| Crystal | Space group | System | Theory | Remark | Average electron effective mass [m0] |
|---|---|---|---|---|---|
| MgPO3 | R-3 | - | r²SCAN+D4 | - | 0.87 |
| In5SnSb3Te | P1 | - | HSE06 + SOC | - | 0.02 |
| NpLa3K4Se8 | R-3m | - | r²SCAN+rVV10 | - | 0.67 |
| FeNiGdBaO5 | P4mm | - | r²SCAN+U | - | 1.00 |
| LiCrVP4O14 | P1 | - | r²SCAN+U | - | 4.90 |
| Cs2PoO3 | P321 | - | r²SCAN+rVV10 | - | 1.40 |
| BeNa2GeAs2 | P3m1 | - | AK13 | doubtful | 0.98 |
| Ag2CaSiSe4 | I222 | - | r²SCAN+rVV10 | - | 0.23 |
| La2NH3 | C2/m | - | DFT-r2SCAN | - | 1.00 |
| AgCsS | Cmcm | - | r²SCAN+rVV10 | - | 0.41 |
| Sr2SnF8 | Cm | - | DFT-r2SCAN | - | 0.84 |
| DyPSe4 | P-1 | - | r²SCAN+rVV10 | - | 0.76 |
| SrZrAs2O8 | P-3m1 | - | DFT-r2SCAN | - | 0.74 |
| C8H6S2 | P21/c | -1.5% uniaxial strain along [001] | r²SCAN+D3(BJ) | doubtful | 2.93 |
| K4InBr4Cl | I4/m | - | r²SCAN+rVV10 | - | 0.73 |
| MoNpBa2O6 | I4/m | - | r²SCAN+U | - | 5.40 |
| hexagonal InErO3 | - | - | r²SCAN+rVV10, without spin-orbit coupling, over all directions | - | 0.38 |
| K3TcO2C4N4 | P-1 | - | DFT-r2SCAN | - | 17.00 |
| AlSiSe3 | P-31m | - | r²SCAN+rVV10 | - | 0.19 |
| CaIn2Se4 | P-42m | - | DFT-HSE06 | - | 0.21 |
| herbertsmithite (Cu3ZnO6H6Cl2) | - | - | DFT-r2SCAN | - | 17.00 |
| Cd4SSe2Te | I-4 | - | DFT-PBEsol | - | 0.06 |
| InTlBa2Sb2 | Cm | - | DFT-r2SCAN | doubtful | 0.47 |
| CrGaCoO4 | P4122 | - | r²SCAN+U | - | 1.70 |
| Pb6Ba2Se5S3 | I4/mmm | - | DFT-PBEsol | - | 0.14 |
| InZnAsTe | R3m | - | r²SCAN+rVV10 | - | 0.06 |
| AgTeO4 | Pca21 | - | DFT-r2SCAN | - | 2.40 |
| AgK2Cl2F2 | Cmce | - | DFT-r2SCAN | - | 1.80 |
| WOF4 (tungsten(VI) oxytetrafluoride) | I4 | - | r²SCAN+rVV10 | - | 7.00 |
| ScVCr2O6 | R3 | - | MS-PBEl | not the ground state; doubtful | 9.03 |
| SiHF3 (trifluorosilane) | P63 | at 8 GPa | r²SCAN+D3(BJ) | doubtful: two programs disagree under rVV10 | 2.62 |
| SiP2O7 (silicon diphosphate) | P63/m | -2% biaxial strain in the (0001) plane | WC | - | 0.67 |